DFT results

When LiScGe (P-62m) is calculated with r2SCAN (remark: only rough, in a semimetal), the intermediate principal plasma energy normalized to the largest is 0.63.
When TaCuAl (Amm2) is calculated with r2SCAN, the intermediate principal plasma energy normalized to the largest is 0.66, the solar absorption efficiency of a flat surface is 41 %, the daylight transmittance at a film thickness of 10 nm is 23.8 %, the localised surface plasmon Q factor (−ε_1/ε_2) for 555 nm light is 0.10, the optical reflectivity at a wavelength of 555 nm is 54 % and the reflectance difference between polarizations at 555 nm is 4 points.